Simulation summary

Formula	Space group	Theory	Result
BiSc2OsO8	Cmmm	DFT-r2SCAN	unit-cell volume 296.2 Å³; number of atoms in the cell 24; volume per atom 12.34 Å³
C2FeSc2	C2/m, no. 12	DFT-r2SCAN	unit cell volume 264.9 Å³; number of atoms in the cell 20
BrCl2Y	P1, no. 1	DFT (LDA)	cell volume V (Z = 2) 231.0 Å³; volume per atom 28.88 Å³
Hg2SeTe	I-42m, no. 121	Stillinger-Weber (force field)	unit cell volume 986.7 Å³; number of atoms in the cell 32; volume per atom 30.83 Å³
CaCuLaPd	Pm, no. 6	PET-OMat-S (machine-learned potential)	cell volume V (4 atoms) 99.00 Å³
Ba2O6SnZr	Fm-3m, no. 225	vdW-DF3-opt1	conventional cell volume 573.8 Å³; number of atoms in the cell 40
cristobalite-type boron phosphate	-	DFT-r2SCAN	volume of the conventional unit cell 126.3 Å³; number of atoms in the cell 12
O2Si3Y	P-3m1, no. 164	DFT-r2SCAN	unit cell volume (12 atoms) 196.6 Å³; volume per atom 16.38 Å³
La2ZnNiO6	P21/c	r2SCAN+U	unit cell volume (20 atoms) 230.2 Å³
KLiSe	P4/nmm, no. 129	DFT-PBE	volume of the conventional unit cell 149.4 Å³; number of atoms in the cell 6; volume per atom 24.90 Å³
B2 AuY	Pm-3m	DFT-PBE	volume of the conventional unit cell 46.82 Å³; number of formula units Z 1
Fe2Ni9Pb	P4/mmm, no. 123	MACE-MPA-0 (machine-learned potential)	conventional cell volume 144.1 Å³; number of formula units Z 1
Ta3Se	P4/nmm	r2SCAN+rVV10	conventional cell volume 149.7 Å³; number of formula units Z 2
Ta2VO6	C2/m	CHGNet 0.3.0 (machine-learned potential)	unit-cell volume 233.5 Å³; number of atoms in the cell 18; volume per atom 12.97 Å³
yttrium oxyhydroxide (YO(OH))	Pmn21, no. 31	r2SCAN+rVV10	conventional cell volume 85.76 Å³; number of formula units Z 2
KLaO2	R-3m, no. 166	DFT-PBE	cell volume (hexagonal axes, Z = 3) 228.3 Å³
CsAlS2	C2/c	r2SCAN+rVV10	unit cell volume 479.8 Å³; number of formula units Z 4
4Hb-tantalum diselenide	P63/mmc, no. 194	DFT (LDA)	cell volume V 245.1 Å³; number of formula units Z 4
BrCs2F2I3	I4mm, no. 107	HISS	unit cell volume (Z = 2) 608.9 Å³
Lu2HBr2	R-3m	r2SCAN+rVV10	unit cell volume (hexagonal axes, 15 atoms) 331.8 Å³
CoFeNi5Pt	P4/mmm, no. 123	DFT-PBEsol	unit cell volume (8 atoms) 89.34 Å³
Al2As3Ga	P3m1, no. 156	DFT-PBEsol	unit cell volume (12 atoms) 275.8 Å³
Al2Br6OSn	P21/c, no. 14	r2SCAN+rVV10	unit cell volume 1197 Å³; number of atoms in the cell 40
HgPb4Te6Zn	P3m1, no. 156	DFT-r2SCAN	conventional cell volume 493.8 Å³; number of formula units Z 1; volume per atom 41.15 Å³